Calculated properties

Within SevenNet-l3i5 (machine-learned potential), TaV2WO8 (Cmm2, no. 35) (remark: not the ground state; doubtful: it relaxed to a cell whose proportions differ from the given one's by over 8%) is found to have a conventional cell volume (Z = 2) of 276.6 Å³ and a volume per atom of 11.52 Å³.

BaPt5 (P6/mmm, no. 191) was studied in GGA-PBEsol, where its unit cell volume equals 113.9 Å³ and its number of atoms in the cell equals 6.

Within GGA-PBEsol, Sr5N2Se2 (C2/m, no. 12) is found to have a cell volume of 463.4 Å³, a number of atoms in the cell of 18 and a volume per atom of 25.75 Å³.

Within AM05, Mg3ZnO4 (Cmmm, no. 65) is found to have a cell volume V of 153.5 Å³ and a number of formula units Z of 2.

Within GGA-PBE, SrPbTiSnO6 (F-43m, no. 216) is found to have a unit-cell volume (Z = 4) of 526.5 Å³.

Within r²SCAN, Co2HfGa (Fm-3m) is found to have a unit cell volume of 218.2 Å³ and a number of atoms in the cell of 16.

Ta4Pt (I4/m, no. 87) was studied in PET-OMAD-S (machine-learned potential), where its unit cell volume equals 170.7 Å³ and its number of atoms in the cell equals 10.

Within MACE-MPA-0 (machine-learned potential), Mn2SeTe (C222, no. 21) (remark: doubtful) is found to have a cell volume V of 236.8 Å³ and a number of formula units Z of 2.